First-principles data

[r2SCAN+rVV10] Pd(NH3)4Cl2·4NH3 (space group P2_1/c): electrons per atom (filled shells, Cl 3p) = 5.7, band centre from the valence band top (filled shells, Cl 3p) = -1.44 eV
[MACE-MPA-0+D3(BJ) (machine-learned potential)] POCl3 (space group Pmn2_1) (remark: doubtful: it relaxed to a cell whose proportions differ from the given one's by over 8%): volume = 28.3 Å³ per atom